The (100) surface of BaSn2S4 (space group Pnma) (ending in S over 2 Sn and, on the other side, ending in SnS over 2 S) was studied in r²SCAN+rVV10, where its mean E_surf equals 0.47 J/m² and its mean tensile surface stress averaged over in-plane directions equals 0.3 N/m.
Within HSE06 + SOC, electron transport in kyawthuite (BiSbO4) (space group #15) is found to have a thermopower at 600 K for a doping level of 1e+18 cm⁻³ of -596 μV/K, a thermopower at 600 K for a doping level of 1e+19 cm⁻³ of -398 μV/K, a thermopower at 600 K for a doping level of 1e+20 cm⁻³ of -205 μV/K and a thermopower at 600 K for a doping level of 1e+21 cm⁻³ of -58 μV/K.
Cu6CrO8 (space group Pm-3) was studied in r²SCAN+U, where its m*_DOS (electrons) equals 1.4 m₀, its conduction band effective density of states N_c at 300 K equals 4e+19 cm^-3, its energy offset of the next same-spin conduction band equals 0.52 eV, its hole effective mass equals 2.1 m₀, its valence band DOS mass equals 4.2 m₀ and its valence band effective density of states N_v at 300 K equals 2.1e+20 cm^-3.
Na2BeSnAs2 (sodium beryllium tin arsenide) (space group #156) was studied in r²SCAN shifted to the HSE06 gap, where its n(E ⊥ c) at 589 nm equals 4.16 and its real part of the refractive index for E ∥ c at 589 nm equals 3.38.
Within HSE06 + SOC, valence-band holes in Ba2GaSbO (space group #11) is found to have a thermopower at 300 K for a doping level of 1e+18 cm⁻³ of 510 μV/K, a thermopower at 300 K for a doping level of 1e+19 cm⁻³ of 314 μV/K, a thermopower at 300 K for a doping level of 1e+20 cm⁻³ of 133 μV/K and a thermopower at 300 K for a doping level of 1e+21 cm⁻³ of 24 μV/K.
Cs2URe3O12 (cesium uranium rhenium oxide) (space group #166) was studied in HSE, where its magnitude of the largest U magnetic moment within atomic spheres equals 0.94 μB and its magnitude of the largest Re magnetic moment within atomic spheres equals 0.61 μB.
Within r²SCAN+rVV10, VAu5 (space group P4/mmm) (remark: not the ground state; doubtful: it includes the strain energy of another functional's geometry) is found to have a ΔH_f of -0.01 eV atom⁻¹.
NaPdPtO4 (space group Imma) was studied in r²SCAN, where its m*_DOS (electrons) equals 2.1 m₀, its conduction band effective density of states N_c at 300 K equals 7.7e+19 cm^-3, its energy offset of the next same-spin conduction band equals 0.00 eV, its hole effective mass equals 3.4 m₀, its valence band DOS mass equals 6.0 m₀ and its valence band effective density of states N_v at 300 K equals 3.7e+20 cm^-3.
Pb2(HF2)F3 (space group Cmcm) was studied in HSE, where its computed band-gap energy equals 5.22 eV.
Zr6VTe2 (space group P-62m) was studied in r²SCAN, where its ħω_p equals 2.04 eV, its root-mean-square Fermi velocity equals 2.88 ×10⁵ m/s, its ρλ equals 35.6 ×10⁻¹⁶ Ω m², its minimum plasma frequency equals 1.43 eV, its ħω_p (max) equals 2.89 eV and its product of resistivity and electron mean free path along the most favourable axis equals 18.2 ×10⁻¹⁶ Ω m².
Eu3U2O10 (europium uranium oxide) (space group #12) was studied in r²SCAN, where its net magnetic moment μ equals 1.27 μB per atom.
Sr3AlP3 (strontium aluminum phosphide) (space group #62) (at 300 K) was studied in r²SCAN+rVV10, where its median MFP of heat-carrying phonons equals 27 nm, its median group velocity of heat-carrying phonons equals 2.3 km s⁻¹ and its thermal-conductivity-weighted median phonon lifetime equals 12 ps.
Electron transport in NaCl-type LuN was studied in r²SCAN + SOC (remark: The undoped crystal's own electrons and holes change the coefficient by 10 μV/K or more up to 10¹⁸ per cm³ at 300 K, up to 10¹⁹ at 600 K and up to 10²⁰ at 900 K, and the second set's often at heavier doping and lower temperature too. Those values hang on the gap, and on giving electrons and holes the same relaxation time. r2SCAN usually makes a gap too narrow), where its thermopower at 600 K for a doping level of 1e+18 cm⁻³ equals -121 μV/K, its thermopower at 600 K for a doping level of 1e+19 cm⁻³ equals -184 μV/K and its thermopower at 600 K for a doping level of 1e+20 cm⁻³ equals -128 μV/K.
Li4NAt (space group #57) was studied in r²SCAN, where its mean Li Bader volume equals 4.2 Å^3, its mean N Bader volume equals 38.8 Å^3 and its mean At Bader volume equals 57.6 Å^3.
Within r²SCAN with HSE06 band edges, calcium-site lithium in scheelite-type CaSeO4 (in equilibrium with the phases into which the crystal would decompose) is found to have a charge-state +1 formation energy (E_F at the VB maximum) of 1.63 eV, a charge-state 0 formation energy (E_F at the VB maximum) of 2.40 eV and a charge-state -1 formation energy (E_F at the VB maximum) of 3.89 eV.
Zinc-site gallium in glassy zinc-tin-oxygen (20 at.% Zn, 20 at.% Sn and 60 at.% O) (mean over sites, Fermi level at the valence band's top, against α-Ga and hcp Zn) was studied in r²SCAN (remark: the same calculation in HSE06 failed its lab check; a learned potential made the glass; only 1 of 6 sites gave a value), where its formation energy E^f[X^q] at q = -1 equals 1.61 eV.